First-principles data

When p-type conduction in monoclinic ordered Sn₀.₅Ge₀.₅Te (Pm) is calculated with HSE06+SOC, the highest power factor over relaxation time (300 K) is 16 ×10¹⁰ W/(m K² s), the highest power factor over relaxation time (600 K) is 50 ×10¹⁰ W/(m K² s) and the highest power factor over relaxation time (900 K) is 85 ×10¹⁰ W/(m K² s).